Simulation summary

Q: What does r2SCAN+U give for orthorhombic CuK2F4 (Cmce, No. 64) (remark: the magnetic order is undecided)?
A: The net magnetic moment is 1.00 μB/formula unit.

Task: estimate the DFT (LDA) result for orthorhombic TaNb2VO8 (Cmm2, No. 35) (remark: another spin order may be lower).
Answer: magnetic moment 2.90 μB per formula unit

Q: What does DFT (r2SCAN) give for La3RuSn (Pnma)?
A: The total magnetic moment is 0.00 μB per formula unit.

Q: What does r2SCAN+SOC give for Mn4C5 (I4/m) (remark: another spin order may be lower)?
A: The magnetic moment per formula unit is 7.52 μB.

Q: What does TM give for monoclinic CoMnP4 (P2/m, No. 10) (remark: another spin order may be lower)?
A: The total spin moment is 0.85 μB per formula unit.

Task: estimate the r2SCAN+U result for Y2CoPdO6 (P21/c).
Answer: total spin moment 0.00 μB/formula unit

Q: What does DFT (r2SCAN) give for K2CdSn4 (I-42m)?
A: The net magnetic moment is 0.00 μB per formula unit.

Q: What does DFT (r2SCAN) give for orthorhombic Li3PS4 (Pna2_1, No. 33)?
A: The net moment per formula unit is 0.00 μB.

Task: estimate the DFT (r2SCAN) result for rhombohedral TiHgO3 (R-3c, No. 167).
Answer: magnetic moment 0.00 μB per formula unit

Task: estimate the DFT (r2SCAN) result for monoclinic Sn4Ni3 (C2/m, No. 12).
Answer: magnetic moment per formula unit 0.00 μB

Q: What does AM05+SOC give for cubic Co5Hf (F-43m, No. 216)?
A: The total magnetization is 6.62 μB per formula unit.

Task: estimate the DFT-PBE result for hexagonal LiKO (P6_3/mmc, No. 194).
Answer: net magnetic moment 0.00 μB per formula unit

Q: What does DFT (r2SCAN) give for cubic SnRhSb (F-43m, No. 216)?
A: The total magnetic moment is 0.00 μB per formula unit.

Q: What does DFT (r2SCAN) give for YBiV2O8 (I-4m2)?
A: The total magnetization is 0.00 μB per formula unit.

Task: estimate the RPBE result for hexagonal Mn2NAs (P-6m2, No. 187) (remark: another spin order may be lower).
Answer: total magnetic moment per formula unit 3.51 μB

Q: What does DFT-PBE give for B2 TlY?
A: The total magnetic moment per formula unit is 0.00 μ_B.

Task: estimate the DFT (r2SCAN) result for tetragonal AlGe3Si6 (I-4m2, No. 119).
Answer: total spin moment 0.00 μB/formula unit

Task: estimate the DFT (r2SCAN) result for monoclinic HfNiYN3 (C2, No. 5).
Answer: magnetic moment 0.00 μB/formula unit

Task: estimate the DFT (r2SCAN) result for tetragonal Al2GeTe (I-42d, No. 122).
Answer: net magnetic moment 0.00 μB per formula unit

Task: estimate the r2SCAN+U result for MnCr2O6 (P-1).
Answer: magnetic moment 7.00 μB/formula unit

Q: What does DFT-PBEsol give for tetragonal HfGeAs (P4/nmm, No. 129)?
A: The net moment per formula unit is 0.00 μB.

Task: estimate the r2SCAN+rVV10 result for triclinic Hf2TeBr6 (P-1, No. 2).
Answer: total magnetic moment per formula unit 0.00 μB

Q: What does DFT (r2SCAN) give for Ba8Ga2Ge (C2/m)?
A: The total magnetic moment is 1.92 μB/formula unit.

Task: estimate the r2SCAN0 result for monoclinic CrP4 (C2/c, No. 15) (remark: in its own antiferromagnetic order).
Answer: total magnetic moment per formula unit 0.00 μB